DFT results

crystal & symmetry & system & theory & remark & result \\
\hline
amorphous Ta90Si10 oxide & - & - & r²SCAN+rVV10 & a learned potential made the glass; this method failed its lab check; its conductivities tend to be low & κ$_{AF}$ at 100 K 0.357 W/m·K; κ$_{AF}$ at 150 K 0.473 W/m·K; κ$_{AF}$ at 200 K 0.555 W/m·K; κ$_{AF}$ at 250 K 0.616 W/m·K; κ$_{AF}$ at 400 K 0.723 W/m·K; κ$_{AF}$ at 500 K 0.760 W/m·K \\
monoclinic TiNi$_3$Si$_8$ & C2/m & substitutional Sb impurity at the Si site (site 2 of 4), 1 out of 24 & r2SCAN meta-GGA & - & ΔE$_{sub}$ 2.02 eV \\
CsGdSiS4 & P212121 & at 600 K & r²SCAN+rVV10 & - & κ$_L$ along a 0.57 W/m·K; κ$_{ph}$ ∥ b 0.81 W/m·K; phonon thermal conductivity parallel to c 0.32 W/m·K \\
ZrSe$_3$ (001)/ZrSe$_2$ (0001) & - & - & r²SCAN+rVV10 & - & work of separation per unit area 0.27 J/m^2; shortest interfacial contact distance 3.52 Å; interfacial dipole -0.10 eV \\